Computed values

r2SCAN predicts that the Mössbauer hyperfine parameters of 121Sb in AgSb$_{5}$O$_{13}$ (Cmcm) has a mean isomer shift against InSb of 8.21 mm/s.